According to DFT-r2SCAN, Ga1 Hg1 N1 O1 in Pca2$_1$, orthorhombic has a r2SCAN electron-phonon coupling constant λ at a doping of 0.05 electrons per atom of 0.453, an ω$_{log}$ (r2SCAN, electron doping of 0.05 e/atom) of 12.8 meV, a r2SCAN superconducting transition temperature from anisotropic theory with 0.05 added electrons per atom of 0.9 K and a r2SCAN-calculated critical temperature for superconductivity at an electron doping level of 0.05 per atom of 0.9 K.